{"formula": "AuInSi2Te6", "sg": "C2/c", "xc": "r2SCAN+rVV10", "G [GPa]": 10.7, "E [GPa]": 27.6, "Poisson's ratio ν": 0.29, "density [g/cm³]": 5.83, "bulk modulus [GPa]": 19.4, "universal anisotropy": 3.6}
{"formula": "neptunyl difluoride", "sg": "R-3m, rhombohedral", "xc": "r2SCAN+rVV10", "G [GPa]": 19.6, "E [GPa]": 51.1, "Poisson's ratio ν": 0.30, "density [g/cm³]": 6.74, "bulk modulus [GPa]": 17.2, "universal anisotropy": 6.1, "experiment": "density = 6.41 g/cm³ (calculated from X-ray cell, X-ray diffraction)"}
{"formula": "AlZr6Te2", "sg": "P-62m, hexagonal", "xc": "r²SCAN", "one-dimensional r.m.s. amplitude of vibration of zirconium atoms at 298 K [angstrom]": 0.081, "one-dimensional r.m.s. amplitude of vibration of aluminum atoms at 298 K [angstrom]": 0.092, "one-dimensional r.m.s. amplitude of vibration of tellurium atoms at 298 K [angstrom]": 0.077}
{"formula": "GaIr3Ca2Ge4", "sg": "P-4m2, tetragonal", "xc": "r²SCAN", "mean Bader charge on calcium atoms [e]": 1.43, "mean Bader charge on iridium atoms [e]": -1.24, "mean Bader charge on gallium atoms [e]": 0.29, "mean Bader charge on germanium atoms [e]": 0.14}
{"formula": "SiS2-type beryllium dichloride", "case": "Mg substitutional on Be (MgBe)", "xc": "r2SCAN+rVV10 with HSE06 band edges", "unpaired-spin count for q = +1": 1, "unpaired-spin count for q = 0": 0.00, "unpaired-spin count for q = -1": 1}
{"formula": "RhLaPO", "sg": "P4/nmm, tetragonal", "xc": "r²SCAN", "formation energy per atom [eV per atom]": -2.27}
{"formula": "Y2OC2N4", "sg": "C2/c, monoclinic", "xc": "r²SCAN", "stiffness matrix element C11 [GPa]": 200, "stiffness matrix element C12 [GPa]": 78.1, "stiffness matrix element C13 [GPa]": 80.0, "stiffness matrix element C22 [GPa]": 199, "stiffness matrix element C23 [GPa]": 75.8, "stiffness matrix element C33 [GPa]": 216}
{"formula": "AlCuTi", "sg": "Amm2, orthorhombic", "xc": "r²SCAN", "magnetic moment per atom [Bohr magnetons per atom]": 0.43}
{"formula": "NbTaCu3O8", "sg": "P1, triclinic", "xc": "HSE", "largest unsigned sphere-projected magnetic moment among copper sites [μB]": 0.75, "largest unsigned sphere-projected magnetic moment among oxygen sites [μB]": 0.13}
{"formula": "Cu7Si", "sg": "Fm-3m, cubic", "case": "+1% uniaxial strain along [110], other dimensions held", "xc": "HSE", "average DOS within approximately ±0.2 eV of the Fermi level [states/eV per atom]": 0.225, "strain-induced change in total energy [meV/atom]": 0.851, "uniaxial stress (tension positive) [GPa]": 2.259}
{"formula": "NaKTe", "sg": "Pnma, orthorhombic", "case": "interstitial H (H_i), in the growth that favours it most", "xc": "r2SCAN+rVV10 with HSE06 band edges", "formation energy (charge +1, Fermi level at VBM) [eV]": 0.65, "formation energy (charge 0, Fermi level at VBM) [eV]": 2.38, "formation energy (charge -1, Fermi level at VBM) [eV]": 3.88}
{"formula": "bismuth arsenide", "sg": "R3m, rhombohedral", "xc": "HSE", "calculated band gap Eg [eV]": 0.00}